## Hf3Cu6Ga5 in Immm, orthorhombic
DFT (r2SCAN) results
Hf 5d projected DOS at the Fermi level (states/eV per Hf atom): 0.75
Cu 3d projected DOS at the Fermi level (states/eV per Cu atom): 0.12
Ga 4s projected DOS at the Fermi level (states/eV per Ga atom): 0.026
Ga 4p projected DOS at the Fermi level (states/eV per Ga atom): 0.29

## Rh2ZrSn in Pmmn, orthorhombic
DFT (r2SCAN) results
Rh 4d projected DOS at the Fermi level (states/eV per Rh atom): 0.52
Zr 4d projected DOS at the Fermi level (states/eV per Zr atom): 0.46
Sn 5s projected DOS at the Fermi level (states/eV per Sn atom): 0.027
Sn 5p projected DOS at the Fermi level (states/eV per Sn atom): 0.32

## CoRh4Pt in P4/mmm, tetragonal
DFT (r2SCAN) results
Co 3d projected DOS at the Fermi level (states/eV per Co atom): 0.91
Rh 4d projected DOS at the Fermi level (states/eV per Rh atom): 1.52
Pt 5d projected DOS at the Fermi level (states/eV per Pt atom): 1.13

## MgNi6Sn6 in P6/mmm, hexagonal
DFT (r2SCAN) results
Ni 3d projected DOS at the Fermi level (states/eV per Ni atom): 0.63
Sn 5s projected DOS at the Fermi level (states/eV per Sn atom): 0.089
Sn 5p projected DOS at the Fermi level (states/eV per Sn atom): 0.30

## Ta3WMo2 in P4/mmm
DFT (r2SCAN) results
Ta 5d projected DOS at the Fermi level (states/eV per Ta atom): 0.42
W 5d projected DOS at the Fermi level (states/eV per W atom): 0.68
Mo 4d projected DOS at the Fermi level (states/eV per Mo atom): 0.66

## LaCrB4 in Pbam
DFT (r2SCAN) results
La 5d projected DOS at the Fermi level (states/eV per La atom): 0.12
La 4f projected DOS at the Fermi level (states/eV per La atom): 0.011
Cr 3d projected DOS at the Fermi level (states/eV per Cr atom): 0.11
B 2p projected DOS at the Fermi level (states/eV per B atom): 0.013

## MnRh3Al4 in Pmmm, orthorhombic
DFT (r2SCAN) results
Mn 3d projected DOS at the Fermi level (states/eV per Mn atom): 0.75
Rh 4d projected DOS at the Fermi level (states/eV per Rh atom): 0.38
Al 3p projected DOS at the Fermi level (states/eV per Al atom): 0.17

## YPt2Sn in P21/m, monoclinic
DFT (r2SCAN) results
Y 4d projected DOS at the Fermi level (states/eV per Y atom): 0.40
Pt 5d projected DOS at the Fermi level (states/eV per Pt atom): 0.17
Sn 5s projected DOS at the Fermi level (states/eV per Sn atom): 0.050
Sn 5p projected DOS at the Fermi level (states/eV per Sn atom): 0.40

## MgAl2 in P63/mmc, hexagonal
DFT (r2SCAN) results
Al 3p projected DOS at the Fermi level (states/eV per Al atom): 0.29

## LaZrZn2 in P4/mmm, tetragonal
DFT (r2SCAN) results
La 5d projected DOS at the Fermi level (states/eV per La atom): 1.27
La 4f projected DOS at the Fermi level (states/eV per La atom): 0.13
Zr 4d projected DOS at the Fermi level (states/eV per Zr atom): 0.91
Zn 3d projected DOS at the Fermi level (states/eV per Zn atom): 0.012

## LaAgAu4 in F-43m, cubic
DFT (r2SCAN) results
La 5d projected DOS at the Fermi level (states/eV per La atom): 1.09
La 4f projected DOS at the Fermi level (states/eV per La atom): 0.11
Ag 4d projected DOS at the Fermi level (states/eV per Ag atom): 0.014
Au 5d projected DOS at the Fermi level (states/eV per Au atom): 0.15

## Y2Pd3AgGe4 in P-4m2
DFT (r2SCAN) results
Y 4d projected DOS at the Fermi level (states/eV per Y atom): 0.53
Pd 4d projected DOS at the Fermi level (states/eV per Pd atom): 0.23
Ag 4d projected DOS at the Fermi level (states/eV per Ag atom): 0.092
Ge 4s projected DOS at the Fermi level (states/eV per Ge atom): 0.060
Ge 4p projected DOS at the Fermi level (states/eV per Ge atom): 0.37

## YCo2Ga in R-3m, rhombohedral
DFT (r2SCAN) results
Y 4d projected DOS at the Fermi level (states/eV per Y atom): 0.52
Co 3d projected DOS at the Fermi level (states/eV per Co atom): 0.52
Ga 4s projected DOS at the Fermi level (states/eV per Ga atom): 0.015
Ga 4p projected DOS at the Fermi level (states/eV per Ga atom): 0.28

## CeAu2Ge2 in C2/m, monoclinic
DFT (r2SCAN) results
Ce 5d projected DOS at the Fermi level (states/eV per Ce atom): 0.37
Ce 4f projected DOS at the Fermi level (states/eV per Ce atom): 0.49
Au 5d projected DOS at the Fermi level (states/eV per Au atom): 0.083
Ge 4s projected DOS at the Fermi level (states/eV per Ge atom): 0.031
Ge 4p projected DOS at the Fermi level (states/eV per Ge atom): 0.26

## Fe4Ni3Pt4 in Immm, orthorhombic
DFT (r2SCAN) results
Fe 3d projected DOS at the Fermi level (states/eV per Fe atom): 0.58
Ni 3d projected DOS at the Fermi level (states/eV per Ni atom): 0.86
Pt 5d projected DOS at the Fermi level (states/eV per Pt atom): 0.30

## Sc3IrAl3Ge2 in P-62m, hexagonal
DFT (r2SCAN) results
Sc 3d projected DOS at the Fermi level (states/eV per Sc atom): 0.52
Ir 5d projected DOS at the Fermi level (states/eV per Ir atom): 0.20
Al 3p projected DOS at the Fermi level (states/eV per Al atom): 0.13
Ge 4s projected DOS at the Fermi level (states/eV per Ge atom): 0.009
Ge 4p projected DOS at the Fermi level (states/eV per Ge atom): 0.059

## ZrTaMn4 in R3m, rhombohedral
DFT (r2SCAN) results
Zr 4d projected DOS at the Fermi level (states/eV per Zr atom): 0.61
Ta 5d projected DOS at the Fermi level (states/eV per Ta atom): 0.80
Mn 3d projected DOS at the Fermi level (states/eV per Mn atom): 0.43

## SrIr2Si2 in P4/nmm, tetragonal
DFT (r2SCAN) results
Sr 4d projected DOS at the Fermi level (states/eV per Sr atom): 0.35
Ir 5d projected DOS at the Fermi level (states/eV per Ir atom): 0.37
Si 3p projected DOS at the Fermi level (states/eV per Si atom): 0.32

## EuPtGa in Pnma
DFT (r2SCAN) results
Eu 5d projected DOS at the Fermi level (states/eV per Eu atom): 0.64
Eu 4f projected DOS at the Fermi level (states/eV per Eu atom): 1.00
Pt 5d projected DOS at the Fermi level (states/eV per Pt atom): 0.30
Ga 4s projected DOS at the Fermi level (states/eV per Ga atom): 0.049
Ga 4p projected DOS at the Fermi level (states/eV per Ga atom): 0.81

## Hf2PdPt5 in Pbam, orthorhombic
DFT (r2SCAN) results
Hf 5d projected DOS at the Fermi level (states/eV per Hf atom): 0.033
Pd 4d projected DOS at the Fermi level (states/eV per Pd atom): 0.021
Pt 5d projected DOS at the Fermi level (states/eV per Pt atom): 0.021

## Y3ZrSb4 in P2/c, monoclinic
r2SCAN+rVV10 results
Y 4d projected DOS at the Fermi level (states/eV per Y atom): 0.31
Zr 4d projected DOS at the Fermi level (states/eV per Zr atom): 0.96
Sb 5s projected DOS at the Fermi level (states/eV per Sb atom): 0.003
Sb 5p projected DOS at the Fermi level (states/eV per Sb atom): 0.10

## NiPd5Zn4 in P4/mmm, tetragonal
DFT (r2SCAN) results
Ni 3d projected DOS at the Fermi level (states/eV per Ni atom): 1.46
Pd 4d projected DOS at the Fermi level (states/eV per Pd atom): 0.17
Zn 3d projected DOS at the Fermi level (states/eV per Zn atom): 0.006

## CrMn2Ru5 in Cm
DFT (r2SCAN) results
Cr 3d projected DOS at the Fermi level (states/eV per Cr atom): 0.81
Mn 3d projected DOS at the Fermi level (states/eV per Mn atom): 0.51
Ru 4d projected DOS at the Fermi level (states/eV per Ru atom): 0.90

## Ta2PdS6 in C2/m, monoclinic
r2SCAN+rVV10 results
Pd 4d projected DOS at the Fermi level (states/eV per Pd atom): 0.025
Ta 5d projected DOS at the Fermi level (states/eV per Ta atom): 0.20
S 3p projected DOS at the Fermi level (states/eV per S atom): 0.027